## AlTi7N8 (P4/mmm)
DFT-r2SCAN results
spectral width of the transparent region above the lowest plasmon frequency: 0.00 eV
width of the spectral range with hyperbolic behavior: 0.00 eV
CIELAB chroma: 57
L* colour parameter: 83
a* (+ red, − green): 3
b* color value (+ yellow, − blue): 57